Crystal, Space group, Theory, Result
orthorhombic BiSn₂Sr₂, Cmmm, r2SCAN+rVV10, N(E_F) with SOC 0.29 per eV per atom
monoclinic SnAs₃Te₆, P2₁/m, r2SCAN+rVV10, N(E_F) with SOC 0.30 per eV per atom
Cs2Zn3AcF12, R-3m, r²SCAN, N(E_F) with SOC 0.41 per eV per atom
ZrPd3Au4, Immm, r²SCAN, N(E_F) with SOC 0.30 per eV per atom
monoclinic VTe₂, C2/m, r2SCAN+rVV10, N(E_F) with SOC 0.48 per eV per atom
Mg14MnSn, Amm2, r²SCAN, N(E_F) with SOC 0.37 per eV per atom
orthorhombic CuAgSbS₄, Imma, r²SCAN, N(E_F) with SOC 0.11 per eV per atom
Sr2Ir4Ga3Ge, P-4m2, r²SCAN, N(E_F) with SOC 0.45 per eV per atom
tetragonal CrW₄, I4/m, r²SCAN, N(E_F) with SOC 0.43 per eV per atom; E_coh (SOC) 6.67 eV/atom
monoclinic AuNd₂P₂O, C2/m, r²SCAN, N(E_F) with SOC 0.06 per eV per atom
monoclinic CuPtY₂, P2₁/m, r²SCAN, N(E_F) with SOC 0.59 per eV per atom; E_coh (SOC) 5.13 eV/atom
HfCo4In, F-43m, r²SCAN, N(E_F) with SOC 1.34 per eV per atom
cubic Fe₄WZr, F4̄3m, r²SCAN, N(E_F) with SOC 0.89 per eV per atom; E_coh (SOC) 5.21 eV/atom
tetragonal AlIr₂Sr₂Si, P4mm, r²SCAN, N(E_F) with SOC 0.46 per eV per atom
tetragonal Mg₂Sb, P4/nmm, r²SCAN, N(E_F) with SOC 0.38 per eV per atom
PtCu8, I4/mmm, r²SCAN, N(E_F) with SOC 0.29 per eV per atom; E_coh (SOC) 4.10 eV/atom
Ca2Ag3AuAl4, P-4m2, r²SCAN, N(E_F) with SOC 0.41 per eV per atom
monoclinic PuMn₂Ac₃N₆, C2/m, r²SCAN, N(E_F) with SOC 0.27 per eV per atom
Zr2NbPt, Ama2, r²SCAN, N(E_F) with SOC 0.75 per eV per atom; E_coh (SOC) 6.23 eV/atom
triclinic Cu₂TlK₂Cl₆, P1̄, r2SCAN+rVV10, N(E_F) with SOC 0.43 per eV per atom
tetragonal SnPbPt₂Li₄, P4̄m2, r²SCAN, N(E_F) with SOC 0.33 per eV per atom
hexagonal Sn₄Pd₆Y, P6̄m2, r²SCAN, N(E_F) with SOC 0.53 per eV per atom
orthorhombic AuSc₄C₂, Cmcm, r²SCAN, N(E_F) with SOC 0.47 per eV per atom
orthorhombic Sn₃Al₂Ca₃, Pnma, r²SCAN, N(E_F) with SOC 0.06 per eV per atom
hexagonal SnIrLu, P6̄2m, r²SCAN, N(E_F) with SOC 0.54 per eV per atom
orthorhombic ZnPtMg, Amm2, r²SCAN, N(E_F) with SOC 0.24 per eV per atom; E_coh (SOC) 3.39 eV/atom
tetragonal BiIr₂Y₅, I4/mcm, r²SCAN, N(E_F) with SOC 0.77 per eV per atom
Y4SnGeN2, P-6m2, r²SCAN, N(E_F) with SOC 0.27 per eV per atom
orthorhombic Al₆PtRh₅, Cmmm, r²SCAN, N(E_F) with SOC 0.29 per eV per atom; E_coh (SOC) 5.53 eV/atom
tetragonal InTlRh₂Li₄, P4̄m2, r²SCAN, N(E_F) with SOC 0.34 per eV per atom
Cu6AuZn2, C2/m, r²SCAN, N(E_F) with SOC 0.27 per eV per atom
orthorhombic AuIr₂La₂, Immm, r²SCAN, N(E_F) with SOC 0.60 per eV per atom